First-principles data

IrNiSnZr (R3m, no. 160) (+1.2% uniaxial strain along [11-20]) was studied in r²SCAN (remark: doubtful), where its average volume per atom equals 16.6 A^3/atom.

sinoite (disilicon dinitride oxide) was studied in DD-RSH-CAM, where its calculated energy gap equals 8.32 eV.